DFT results

Within HSE12s, In2B2P3As in P-4m2 is found to have a volume of the unit cell (8 atoms) of 145.5 Å³ and a volume per atom of 18.19 Å³.

YbNi2Sn in Pm-3m was studied in GGA-PBEsol, where its cell volume equals 263.6 Å³ and its number of atoms in the cell equals 16.

Within LDA, CsSc3Au2Te6 in C2/m is found to have a cell volume V of 691.5 Å³, a number of atoms in the cell of 24 and a volume per atom of 28.81 Å³.

titanite-type CaAlSiO4F was studied in r2SCANh, where its volume of the unit cell (Z = 4) equals 342.1 Å³.

MgAg2SiSe4 in I-42m was studied in HSE06, where its unit-cell volume (16 atoms) equals 406.0 Å³.

Y3Fe3Ge2Si in P63/mmc was studied in GGA-PBE, where its unit cell volume equals 337.7 Å³, its number of formula units Z equals 2 and its volume per atom equals 18.76 Å³.

DyAu3Ga2 in P6/mmm was studied in MACE-MPA-0 (machine-learned potential), where its unit cell volume (Z = 1) equals 118.5 Å³.

Within GGA-PBEsol, HAlTeO5 in C2/c is found to have a cell volume V (32 atoms) of 370.3 Å³ and a volume per atom of 11.57 Å³.

Within GGA-PBEsol, TaV3Co4Ge4 in Pm is found to have a unit cell volume of 153.1 Å³, a number of formula units Z of 1 and a volume per atom of 12.75 Å³.

Within PBE0, Mg7ReO6(O2)5 in P1 is found to have a volume of the conventional unit cell of 236.2 Å³ and a number of formula units Z of 1.

Cs2KNaOI2 in Immm was studied in GGA-PBEsol, where its unit cell volume equals 512.2 Å³ and its number of formula units Z equals 2.

In2ScAl2N5 in R3m was studied in PET-OMat-S (machine-learned potential), where its unit-cell volume (hexagonal axes, 30 atoms) equals 406.6 Å³ and its volume per atom equals 13.55 Å³.

Sr2CoPdAs4 in Amm2 was studied in r²SCAN, where its volume of the conventional unit cell (Z = 2) equals 338.2 Å³.

Within GGA-PBE, AgLi3Se2 in R-3m is found to have a unit-cell volume (hexagonal axes, 18 atoms) of 328.1 Å³.

Zr16TlPbC8Te6 in Amm2 was studied in GGA-PBEsol, where its unit cell volume (64 atoms) equals 1135 Å³ and its volume per atom equals 17.74 Å³.

SnGe3Si2N8 in R-3m was studied in MS0, where its unit cell volume (hexagonal axes, 42 atoms) equals 414.1 Å³.